First-principles data

ordered ZnTe$_{0.25}$Se$_{0.75}$ (space group R3m), Br-on-Se substitution by a hydrogen-like model (on r2SCAN+rVV10's band mass) (remark: a hydrogen-like estimate) => HSE06 donor charge transition level below the conduction band minimum 0.02 eV, deepest defect level from the nearest band edge (HSE06) 0.02 eV
Ag$_{3}$BaMg$_{2}$ (space group Cmcm) by DFT-r2SCAN => minimum Mg–Ag interatomic distance 2.78 Å, d$_{NN}$(Ag–Ag) 2.80 Å, minimum Ba–Ag interatomic distance 3.46 Å
2H-barium nickel trioxide (space group P6$_{3}$/mmc), interstitial Ni, in the growth that favours it most by r2SCAN with HSE06 band edges => charge-state +2 formation energy (E$_{F}$ at the VB maximum) -2.27 eV, charge-state +1 formation energy (E$_{F}$ at the VB maximum) -0.32 eV, charge-state -1 formation energy (E$_{F}$ at the VB maximum) 4.32 eV, charge-state -2 formation energy (E$_{F}$ at the VB maximum) 7.20 eV
S$_{2}$VZr (space group Pmma) by DFT-r2SCAN => E$_{form}$ -1.4 eV/atom
Pd(NO$_{3}$)$_{2}$ (palladous nitrate) (space group P2$_{1}$/c) by r2SCAN+rVV10 => dν/dP of the highest-wavenumber mode -1.0 cm-1/GPa, γ$_{i}$ of the highest-frequency mode -0.02, min. Grüneisen γ (modes ≥ 50 cm-1) -0.06, bulk modulus 27 GPa
Al$_{2}$MgSe$_{4}$ (space group R$\bar{3}$m), Se-on-Al antisite, in the growth that favours it most by r2SCAN+rVV10 with HSE06 band edges (remark: further charges may be stable) => charge-state +1 formation energy (E$_{F}$ at the VB maximum) 1.26 eV, charge-state 0 formation energy (E$_{F}$ at the VB maximum) 1.26 eV, charge-state -1 formation energy (E$_{F}$ at the VB maximum) 2.01 eV, charge-state -2 formation energy (E$_{F}$ at the VB maximum) 3.76 eV, charge-state -3 formation energy (E$_{F}$ at the VB maximum) 5.44 eV
Ga$_{4}$Y$_{2}$Zr$_{3}$ (space group P2$_{1}$/c) by DFT-r2SCAN => net magnetic moment μ 0.2 μ_B/atom
Ba4Y2Cu7O15 (space group Cmmm) by DFT-r2SCAN => electron occupation of the 5p subshell per barium atom 5.9, occupied Ba 5p band center relative to the Fermi level -11.13 eV, electron occupation of the 4d subshell per yttrium atom 1.2, occupied Y 4d band center relative to the Fermi level -3.67 eV, electron occupation of the 3d subshell per copper atom 9.2, occupied Cu 3d band center relative to the Fermi level -2.80 eV
Al$_{4}$CoMg (space group Pmma) by DFT-r2SCAN => maximum ρλ over the transport axes 33.1 ×10⁻¹⁶ Ω m²
InIrMgZr (space group F$\bar{4}$3m) by DFT-r2SCAN => dimensionless Fröhlich coupling strength for electrons 0.651, electron polaron stabilization energy 15 meV, polaron-renormalized electron effective mass 1.2 m₀, dimensionless Fröhlich hole–phonon coupling constant 0.502, hole polaron binding energy 12 meV, hole-polaron mass m$_{pol}$ 0.75 m₀
CoIn$_{2}$O$_{6}$Sn (space group R3) by r2SCAN+U => u$_{rms}$ of O along c at 298 K 0.080 Å, √⟨u_⊥c²⟩ of O at 298 K 0.072 Å
CaIrY (space group C2/m) by DFT-r2SCAN => bulk modulus 46 GPa
DyY3S6 (space group P21/m) by DFT-HSE06 (remark: 4f levels left out) => calculated VBM–CBM gap 1.9 eV
Ca$_{2}$O$_{4}$Zr (space group Pbam), (100)-oriented surface, 5.7 Å film by DFT-HSE06 => calculated lowest direct bandgap 3.106 eV
CdAs$_{2}$O$_{6}$ (cadmium metaarsenate) (space group P$\bar{3}$1m) by PET-OMAD-S (machine-learned potential) (remark: without LO-TO splitting) => ω$_{max}$(Γ) 715 cm-1
LiB(OH)$_{4}$ (lithium tetrahydroxyborate) (space group Pbca), at 300 K by DFT-r2SCAN => lattice thermal conductivity κ$_{L}$ of an individual 100 nm crystallite along the a axis 2.8 W/m-K, intragranular κ$_{lat}$ along the b axis (grain size 100 nm) 2.2 W/m-K, intragrain lattice thermal conductivity along c for a grain size of 100 nm 2.4 W/m-K
IrSr$_{2}$Zn (space group P2$_{1}$/m) by DFT (LDA) => mean density of states in a window of roughly ±0.2 eV centred on E$_{F}$ 0.400 states/eV per atom
La$_{2}$Zr$_{2}$O$_{7}$ (lanthanum zirconium oxide) (space group Fd$\bar{3}$m) by an optimally tuned hybrid (PBE-based) => optimally tuned short-range exact-exchange fraction 24.9 %, Wannier spread Ω of the orbital used for tuning 1.34 Å²
CuPbSiP3 (space group Cm) by PET-OMat-S (machine-learned potential) => average volume per atom 21 A^3/atom
In$_{2}$MgNi$_{2}$ (space group P$\bar{3}$m1) by DFT-r2SCAN => bare Drude plasma energy 5.68 eV, smallest eigenvalue of the unscreened plasma frequency tensor 5.63 eV, lowest plasmon excitation energy 12.78 eV, solar absorptance α$_{s}$ (opaque) 43 %, luminous transmittance of a 10 nm thick film 31 %, energy width ΔE of the hyperbolic window 0.00 eV
Rb4KBaMg8Ga8(NO)F48·2H2O (space group P1) by DFT-HSE06 => calculated VBM–CBM gap 3.0 eV
H$_{8}$KN$_{4}$Yb (space group C2/c) by DFT-r2SCAN => electron occupation of the 3p subshell per potassium atom 6.0, normalized first moment of the occupied K 3p projected density of states about the VBM -12.71 eV, electron occupation of the 5d subshell per ytterbium atom 1.2, normalized first moment of the occupied Yb 5d projected density of states about the VBM -2.65 eV, electron occupation of the 4f subshell per ytterbium atom 13.1, normalized first moment of the occupied Yb 4f projected density of states about the VBM -1.26 eV
ZrS$_{3}$ (zirconium trisulphide) (space group Cmcm), +1% uniaxial strain along [001] by HSE06+D3 => electron effective mass 0.72 m₀
As$_{4}$CsMg$_{3}$RbSi (space group P2), +4.5% shear strain between [010] and [100] by DFT-r2SCAN => lowest ω$_{opt}$(Γ) (< 0 if imaginary) 41.96 cm-1, mean electronic dielectric constant ε$_{∞}$ 6.284, polarization-averaged long-wavelength refractive index 2.507
Ag$_{2}$Br$_{5}$Pd (space group Cmcm) by DFT-HSE06 => calculated VBM–CBM gap 0.0 eV
Hg5ZnSe2Te4 (space group P3m1) by DFT-PBEsol => average volume per atom 31 A^3/atom
AlN (aluminium nitride), N-on-Al antisite by r2SCAN with HSE06 band edges (remark: further charges may be stable) => ZPL energy for electron capture by the 0 charge state 2.82 eV, lattice relaxation energy for electron capture by the 0 charge state 2.40 eV, mean energy of the phonons coupled to electron capture by a center of charge 0 45 meV, Huang–Rhys factor S (lower bound, electron capture, q = 0) 53.3, classical electron capture barrier for charge state 0 0.02 eV
C$_{8}$H$_{12}$Cl$_{2}$N$_{4}$Zn (space group P$\bar{1}$) by r2SCAN+rVV10 => hole effective mass at 5° from [10$\bar{1}$] 4.3 m₀, effective mass of holes at 11° to the b-axis 5.9 m₀, hole effective mass at 20° from [101] 30 m₀
GdLaS$_{2}$ (space group R$\bar{3}$m), 155Gd Mössbauer spectrum by DFT-r2SCAN => Gd Mössbauer isomer shift with respect to a source in SmPd$_{3}$ 0.69 mm/s, Gd quadrupole coupling constant 0.53 mm/s, electric field gradient (EFG) V$_{zz}$ at gadolinium nuclei 1.21 ×10²¹ V/m², asymmetry parameter of the electric field gradient at Gd 0.23
I$_{5}$PtTl$_{2}$ (space group Fmmm) by r2SCAN+rVV10 => Tl-6s N(E$_{F}$) per eV per Tl atom 0.002, Tl-6p N(E$_{F}$) per eV per Tl atom 0.002, Pt-5d N(E$_{F}$) per eV per Pt atom 0.16, I-5p N(E$_{F}$) per eV per I atom 0.060
Y3Co2Ga (space group P4/mmm) by DFT-r2SCAN => largest spin magnetic moment in an atom-centered sphere 1.48 Bohr magnetons
Au$_{2}$GaLaSi (space group P4/nmm) by DFT-r2SCAN => maximum ρλ over the transport axes 20.2 ×10⁻¹⁶ Ω m²